DFT results

Mg4Rh5Ge in P4/mmm, #123
functional: DFT-r2SCAN
ρλ along the worst axis: 27.6 ×10⁻¹⁶ Ω m²

Mg8Pd2Ga in Cm, #8
functional: DFT-r2SCAN
ρλ along the worst axis: 22.6 ×10⁻¹⁶ Ω m²

Au3Sn4 in C2/m
functional: DFT-r2SCAN
ρλ along the worst axis: 18.0 ×10⁻¹⁶ Ω m²

Fe2Co2Al7 in C2/m, #12
functional: DFT-r2SCAN
ρλ along the worst axis: 31.4 ×10⁻¹⁶ Ω m²
spin polarization P of the electric current: 95 %

Ca6ZnSi2 in Immm, #71
functional: DFT-r2SCAN
ρλ along the worst axis: 124 ×10⁻¹⁶ Ω m²
spin polarization P of the electric current: -15 %